DFT results

Formula  Space group  Functional  Vzz at the Sr nucleus [×10²¹ V/m²]  Asymmetry parameter of the electric field gradient at Sr  Sr NQCC (absolute value) [MHz]  Highest NQR transition frequency for Sr [MHz]
SrHf₁₅O₃₁  P1  r2SCAN  16.6  0.60  123  19.8